DFT results

At the r2SCAN+rVV10 level, RbSr2SbCl8 [P2/m] shows a mean Rb Bader volume of 27.1 Å³, a mean Sr Bader volume of 19.7 Å³, a mean Sb Bader volume of 18.7 Å³ and a mean Cl Bader volume of 35.4 Å³.
According to HSE06, MoTaBa₂O₆ [#225] has an ε_∞ of 5.34, a refractive index n of 2.31, a Δn of 0.000, an optical reflectivity at photon energies below E_g of 0.157 and an electronic polarisability of 19.7 Å³ per formula unit.